DFT results

| Formula | Symmetry | System | Theory | Remark | Result |
|---|---|---|---|---|---|
| KAg2ScCl6 | R3 | - | HSE | - | theoretical minimum direct band gap 4.15 eV; theoretical Eg (with SOC) 4.08 eV |
| cubic ZnS(110)/cubic BeSe(110) heterojunction | - | - | r2SCAN+rVV10 with dielectric-dependent hybrid r2SCAN band edges | - | VBO (ZnS relative to BeSe) -0.56 eV |
| Ta₂VPt | P4/mmm | - | LDA | - | N(E) within ~0.2 eV of EF 0.883 states/eV per atom; avg. Fermi velocity vF 3.768 10⁵ m/s |
| Rb₂ZnGeSe₄ | I4̄2m | (100) plane strained biaxially by -2% | r²SCAN | - | lattice parameter c 6.490 Å; density ρ 4.688 g cm⁻³; avg. NN distance rNN 2.609 Å; smallest first-neighbour distance of zinc 2.495 Å; maximum distance from Zn to its first-shell neighbors 2.495 Å; lattice strain perpendicular to the (100) planes 1.158 % |
| Al₀.₆₃Ta₀.₃₇Ox glass | - | - | r2SCAN+rVV10 | a learned potential made the glass | density ρ 5.376 g cm⁻³; tensile modulus 120.813 GPa; average cation coordination number 4.962; bond length (mean) 1.876 Å; energy of formation -3.123 eV/atom |
| PaSeCl2 | P21/m | - | r2SCAN+rVV10 | - | net spin moment 0.0 μB per atom |
| Na₂CeGeSe₄ | P2/m | - | HSE | - | theoretical VBM–CBM gap 1.0 eV |
| La₂Cu₂O₅ | P1̄ | - | r2SCAN+U | - | energy above the convex hull 26 meV per atom; density ρ 6.91 g cm⁻³ |
| Nb5Ru6Cu | Immm | - | r²SCAN | - | mean imaginary part of the interband dielectric function from 800 to 2500 nm 54 |
| Ba₂GeS₄ | P2₁/m | - | r2SCAN+rVV10 and r2SCAN | - | αh 3.32; hole polaron binding energy 85 meV; mean polar LO phonon energy 23 meV |
| CuAl₂PN₄ | Pmc2₁ | - | r²SCAN | - | theoretical VBM–CBM gap 2.5 eV |
| La₂Pt₆Al | P3̄m1 | - | r²SCAN | - | unscreened free-carrier plasma energy ħω_p 3.71 eV; minimum unscreened plasma energy over polarizations 3.53 eV; lowest volume plasmon energy Ep 11.83 eV; fraction of incident sunlight absorbed by an opaque specimen 45 %; daylight transmittance of a 10 nm film 18 %; width of the energy range where the principal components of Re ε differ in sign 0.00 eV |
| Ga2SiS | I-42d | interstitial S, in the growth that favours it most | r2SCAN with HSE06 band edges | further charges may be stable | formation energy at the VBM for charge state 0 2.43 eV; formation energy at the VBM for charge state -1 4.31 eV; formation energy at the VBM for charge state -2 6.07 eV |
| Al₃GaP₃As | Pmm2 | - | r²SCAN | - | density ρ 3.142 g cm⁻³; avg. NN distance rNN 2.379 Å; lattice parameter a 3.905 Å; b-axis length 7.811 Å; lattice parameter c 5.519 Å; ⟨dNN⟩ (Ga site, 4-fold coordination) 2.378 Å |
| Ni₇Pt | Fm3̄m | - | r²SCAN | - | d ln μ/d ln V of the magnetic moment μ 0.92; B 214 GPa |
| Y₅Tc₂O₁₂ | C2/m | - | r²SCAN | - | electron DOS mass mde 8.4 m₀; effective conduction band density of states (300 K) 6.1e+20 cm⁻³; energy of the next same-spin conduction band above the lowest conduction band 0.94 eV; valence-band hole effective mass 4.6 m₀; density of states effective mass of holes 5.6 m₀; valence band effective density of states Nv at 300 K 3.3e+20 cm⁻³ |
| Nb5Si3 on 3C-SiC(001) | - | - | r²SCAN | - | interface energy per unit area 1.59 J/m2 |
| BaPt(AsO₄)₂ | C2/m | - | r²SCAN | - | mean atoms-in-molecules (AIM) charge on Ba 1.72 e; mean atoms-in-molecules (AIM) charge on Pt 1.77 e; mean atoms-in-molecules (AIM) charge on As 2.79 e; mean atoms-in-molecules (AIM) charge on O -1.13 e |
| aragonite-type PbCO₃ | - | point defect Pbᵢ | HSE | further charges may be stable | E(2+/4+) - E_VBM 0.33 eV; E_CBM - E(2+/4+) 4.29 eV; E(0/2+) - E_VBM 3.33 eV; E_CBM - E(0/2+) 1.30 eV |
| BaMgO₂ | P3₁21 | - | r²SCAN | - | E_f -2.8 eV/atom |
| NiCuAl | Imma | - | HSE | - | V/N 12 Å^3/atom |
| Zr5TaRu8Ga2 | P2/m | +1.6% biaxial strain in the (100) plane | GGA-PBEsol | - | N(E) within ~0.4 eV of EF 0.305 states/eV per atom; strain energy 8.195 meV per atom; average of the two in-plane principal stresses (tension taken as positive) 5.112 GPa |
| La3AlVS7 | P63 | - | r²SCAN | - | lanthanum electric field gradient (Vzz) -10.6 ×10²¹ V/m²; lanthanum electric field gradient (EFG) asymmetry parameter 0.87; magnitude of e²qQ/h at the La site 52.9 MHz; highest NQR transition frequency for La 10.4 MHz; aluminum electric field gradient (Vzz) -0.31 ×10²¹ V/m²; aluminum electric field gradient (EFG) asymmetry parameter 0.00 |
| InAl4Sb5 | Imm2 | - | r2SCAN+rVV10 and r2SCAN | - | elastic modulus c11 100 GPa; elastic modulus c12 23.2 GPa; elastic modulus c13 40.9 GPa; elastic modulus c22 101 GPa; elastic modulus c23 41.1 GPa; elastic modulus c33 82.1 GPa |